Computed values

compound	symmetry	case	functional	result
BaP₃	No. 12	-	PET-OMat-S (machine-learned potential)	lowest optical-branch frequency at the BZ center (negative for an imaginary mode) 65.82 cm^-1
MnAl₂ (131) surface	No. 63	outermost layer MnAl₂, subsurface MnAl₂	DFT (r2SCAN)	site-projected magnetic moment of the outermost Mn atoms 3.52 Bohr magnetons
CuGaRhS₄	No. 91	-	DFT (r2SCAN)	bulk elastic modulus 103 GPa
KZnSb	No. 194	-	r2SCAN+rVV10	in-plane electron effective mass m*ab 0.069 mₑ; electron effective mass along [001] 1.2 mₑ
LiCrSe₂ (112̄0) surface	No. 166	t_film = 11.0 Å	DFT (PBEsol)	calculated band gap 0.00 eV
NaCuHfS₃	No. 11	-	DFT (r2SCAN)	average volume per atom 19.9 A^3/atom
LiYSiO₄	No. 14	-	DFT (r2SCAN)	average electron effective mass 0.64 mₑ
orthorhombic BaBr₂	No. 62	-	hybrid DFT (HSE06)	calculated smallest direct gap 5.54 eV